First-principles data

LDA gives LaRhSn₃ in No. 107 (remark: doubtful: it includes the strain energy of another functional's geometry) a ΔHf of -0.68 eV atom⁻¹. r²SCAN predicts that TlAl₂S₃ in No. 164 has a ΔHf of -0.97 eV atom⁻¹. WC gives Pt₄GaSi in No. 123 a ΔHf of -0.63 eV atom⁻¹. OFR2 predicts that Hf₂Ti₂CN in No. 65 has a ΔHf of -1.09 eV atom⁻¹. AM05 predicts that RuGe in R-3m has a ΔHf of 0.15 eV atom⁻¹. HSE gives LaGa₆Si in No. 123 a ΔHf of -0.27 eV atom⁻¹. r²SCAN gives Cs₂KAsO₄ in No. 11 a ΔHf of -1.87 eV atom⁻¹. rVV10 predicts that Sn₃H₁₂GaN in No. 160 has a ΔHf of 0.25 eV atom⁻¹. r2SCAN+U+rVV10 gives CuFe₃(PO₄)₄ in No. 6 a ΔHf of -2.03 eV atom⁻¹. r2SCAN+rVV10 gives tetragonal double perovskite Sr₂GaSbO₆ a ΔHf of -2.55 eV atom⁻¹. r2SCAN+rVV10 gives PtPuBr6 in C2/m a ΔHf of -1.04 eV atom⁻¹. optB86b-vdW gives LiCa₂NTe in No. 123 (remark: doubtful: it includes the strain energy of another functional's geometry) a ΔHf of -1.21 eV atom⁻¹.